Q: What does r2SCAN give for Mg2Rh2Ga (P4/mbm)?
A: The states at the Fermi level per eV per atom of its element (Rh 4d) is 0.27, the states at the Fermi level per eV per atom of its element (Ga 4s) is 0.033 and the states at the Fermi level per eV per atom of its element (Ga 4p) is 0.24.

Task: estimate the r2SCAN+rVV10 result for 3R-Ta2CS2 (R-3m).
Answer: interband ε2 (0.5 eV) 56, interband ε2 (0.75 eV) 23, interband ε2 (1 eV) 6.5, interband ε2 (1.25 eV) 3.1, interband ε2 (1.5 eV) 2.5 and interband ε2 (2 eV) 2.6

Q: What does r2SCAN give for MgTiAu2 (Pmmm)?
A: The states at the Fermi level per eV per atom of its element (Ti 3d) is 1.17 and the states at the Fermi level per eV per atom of its element (Au 5d) is 0.089.

Q: What does r2SCAN give for ZnSn(SO4)2 (R-3)?
A: The elastic constant (C15) is 0.9 GPa.

Task: estimate the r2SCAN result for SrY2Zn3 (P4/mmm).
Answer: resistivity times mean free path along worst axis 33.9 ×10⁻¹⁶ Ω m²

Q: What does r2SCAN give for BaPd2BiAs (P2_1/m)?
A: The field gradient Vzz (Ba) is -4.32 ×10²¹ V/m², the field gradient's asymmetry (Ba) is 0.32, the quadrupole coupling size (Ba) is 24.6 MHz, the highest NQR line (Ba) is 12.5 MHz, the field gradient Vzz (Bi) is 24.7 ×10²¹ V/m² and the field gradient's asymmetry (Bi) is 0.18.

Q: What does r2SCAN + SOC give for Sc4SeS5 (C2/m) (remark: The undoped crystal's own electrons and holes change the coefficient by 10 μV/K or more up to 10¹⁹ per cm³ at 600 K and up to 10²⁰ at 900 K, and the second set's often at heavier doping and lower temperature too. Those values, of which some even have their sign reversed, hang on the gap, and on giving electrons and holes the same relaxation time. r2SCAN usually makes a gap too narrow. HSE06 gives these bands a gap of 0.95 eV)?
A: The undoped conductivity over relaxation time (best conducting, 300 K) is 0.0016 ×10¹⁸ per Ω m s, the undoped conductivity over relaxation time (best conducting, 600 K) is 0.22 ×10¹⁸ per Ω m s, the undoped conductivity over relaxation time (best conducting, 900 K) is 1.5 ×10¹⁸ per Ω m s, the undoped conductivity over relaxation time (second, 300 K) is 0.0015 ×10¹⁸ per Ω m s, the undoped conductivity over relaxation time (second, 600 K) is 0.22 ×10¹⁸ per Ω m s and the undoped conductivity over relaxation time (second, 900 K) is 1.4 ×10¹⁸ per Ω m s.

Task: estimate the the study of a defect in DD-RSH-CAM (in r2SCAN+rVV10's lattice) result for the point defect V_{Mg} in MgAl2Se4 (R-3m).
Answer: defect's donor level by DD-RSH-CAM, below the conduction-band bottom 1.81 eV, defect's acceptor level by DD-RSH-CAM, above the valence-band top 0.93 eV and defect's deepest level by DD-RSH-CAM, from the nearer band edge 1.33 eV

Q: What does r2SCAN give for CsKMgF4 (I4mm)?
A: The quadrupole coupling size (K) is 2.09 MHz, the highest NQR line (K) is 1.05 MHz, the field gradient Vzz (Mg) is -1.08 ×10²¹ V/m², the field gradient's asymmetry (Mg) is 0.00, the quadrupole coupling size (Mg) is 5.19 MHz and the highest NQR line (Mg) is 1.56 MHz.

Q: What does HSE06+D3(BJ) give for TaW3SSe7 (P3m1) (-1.5% strain along [11-20], no Poisson relaxation)?
A: The computed band gap is 0.00 eV.

Q: What does PBEsol give for AlPbO3 (P-31m) (+1% strain applied along the [11-20] axis)?
A: The energy relative to the unstrained cell is 0.742 meV/atom and the uniaxial stress, positive in tension is 1.588 GPa.

Q: What does OFR2 give for the point defect S_{O} (next to 2 As and 1 Ru) in RuAsO4 (I4_1md) (1 in every 16 substituted) (remark: doubtful: it includes the strain energy of another functional's geometry)?
A: The substitution energy is 3.07 eV.

Q: What does HSE06 give for Cs2Ca2US6 (C2/m)?
A: The computed band gap is 2.52 eV.

Q: What does r2SCAN give for ScRhTe (F-43m) (at 300 K)?
A: The median free path (heat carriers) is 47 nm, the median speed (heat carriers) is 2.5 km/s and the median lifetime (heat carriers) is 17 ps.

Task: estimate the r2SCAN+rVV10 result for HfHg (P4/nmm).
Answer: density of Hf d states at the Fermi level 1.03 per eV per Hf atom

Task: estimate the r2SCAN+U result for Sr3Mn2O6 (R-3c) (at 600 K).
Answer: lattice thermal conductivity (a) 2.6 W/(m K), lattice thermal conductivity (b) 2.6 W/(m K) and lattice thermal conductivity (c) 3.8 W/(m K)